DFT results

At the DFT (PBEsol) level, Cu4Hg2SiGeS4Se4 in P1, No. 1 shows a unit cell volume of 332.0 Å³ and a number of formula units Z of 1. According to DFT (r2SCAN), SrCuTe2 in P21/c, No. 14 has a unit cell volume (Z = 4) of 447.5 Å³. According to DFT (PBEsol), rhombohedral Th2Co17 has a unit cell volume (hexagonal axes, 57 atoms) of 704.8 Å³. According to hybrid DFT (HSE06), Ti4AgZn in P4/mmm, No. 123 has a unit cell volume (Z = 1) of 99.76 Å³ and a volume per atom of 16.63 Å³. According to DFT (r2SCAN), Pu3InN in Pm-3m, No. 221 has a unit cell volume (Z = 1) of 116.1 Å³. At the PET-MAD-S 1.6 (machine-learned potential) level, LiPb in Pmmn, No. 59 shows a unit cell volume (4 atoms) of 94.12 Å³. According to DFT (r2SCAN), AuPb in P21/m, No. 11 has a unit cell volume (Z = 2) of 97.33 Å³ and a volume per atom of 24.33 Å³. According to DFT (LDA), InAlP2 in Cm has a unit cell volume of 179.1 Å³ and a number of formula units Z of 2. According to DFT (PBEsol), In5GaAlAs7 in R3m has a unit cell volume (hexagonal axes) of 898.3 Å³ and a number of atoms in the cell of 42. At the DFT (r2SCAN) level, Nb2SiC in P63/mmc, No. 194 shows a unit cell volume (8 atoms) of 111.4 Å³. At the DFT (r2SCAN) level, Ca2NiAl4Sn2 in I4/mmm, No. 139 shows a unit cell volume of 379.8 Å³ and a number of atoms in the cell of 18. According to DFT (PBEsol), Zr2Ni4GaSb in P-3m1, No. 164 has a unit cell volume (8 atoms) of 118.9 Å³. According to DFT (r2SCAN), PtZn2Ga in P63/mmc, No. 194 has a unit cell volume of 124.9 Å³ and a number of formula units Z of 2. According to DFT (PBE), Hf3NbN4 in P4/mmm, No. 123 has a unit cell volume of 92.10 Å³ and a number of atoms in the cell of 8. According to DFT (r2SCAN), Na2CN2 in C2/m, No. 12 has a unit cell volume of 126.9 Å³, a number of atoms in the cell of 10 and a volume per atom of 12.69 Å³. According to DFT (PBE), Ni2Bi3 in P-3m1, No. 164 has a unit cell volume of 116.1 Å³ and a number of formula units Z of 1. At the DFT (r2SCAN) level, TiRu3Al6 in Amm2, No. 38 shows a unit cell volume of 281.7 Å³, a number of formula units Z of 2 and a volume per atom of 14.08 Å³. At the HSE06+D3 level, HgSO4 in Pmn21 shows a unit cell volume (Z = 2) of 151.6 Å³. At the r2SCAN+rVV10 level, Ge2Mg2SeTe3 in P3m1, No. 156 shows a unit cell volume of 257.7 Å³, a number of formula units Z of 1 and a volume per atom of 32.21 Å³. According to rVV10, ZrNb2ReS8 in P3m1, No. 156 has a unit cell volume (12 atoms) of 244.3 Å³. At the AM05 level, Na2GeO3 in Cmc21, No. 36 shows a unit cell volume of 342.8 Å³ and a number of formula units Z of 4. At the DFT (r2SCAN) level, Mn2FeZnN in P4/mmm shows a unit cell volume (5 atoms) of 59.40 Å³ and a volume per atom of 11.88 Å³. According to r2SCAN+rVV10, Sc4Ga4O11 in P1, No. 1 has a unit cell volume of 198.0 Å³ and a number of atoms in the cell of 19. At the PET-OMat-S (machine-learned potential) level, B1 LaSb shows a unit cell volume of 280.9 Å³ and a number of atoms in the cell of 8. According to DFT (r2SCAN), Rb2SbCl6 in P4/mmm, No. 123 has a unit cell volume (Z = 2) of 540.2 Å³ and a volume per atom of 30.01 Å³. At the DFT (PBEsol) level, NaRaAl4O6N in P63mc shows a unit cell volume of 328.1 Å³ and a number of formula units Z of 2. At the PET-MAD-S 1.6 (machine-learned potential) level, GeGa2Te4 in I-4m2, No. 119 shows a unit cell volume of 389.3 Å³ and a number of formula units Z of 2. At the DFT (r2SCAN) level, tetragonal Heusler Rh2FeSn shows a unit cell volume (8 atoms) of 119.7 Å³. According to r2SCAN+rVV10, CuZrTe2 in Pm, No. 6 has a unit cell volume (8 atoms) of 200.5 Å³. At the DFT (PBEsol) level, PtNi2Cu3 in P-6m2, No. 187 shows a unit cell volume (Z = 1) of 71.26 Å³. At the DFT (PBEsol) level, TiCdMg2 in P4/mmm, No. 123 shows a unit cell volume (4 atoms) of 76.86 Å³ and a volume per atom of 19.22 Å³. According to DFT (r2SCAN), KGd2CuSe4 in Cmcm has a unit cell volume (32 atoms) of 838.7 Å³ and a volume per atom of 26.21 Å³.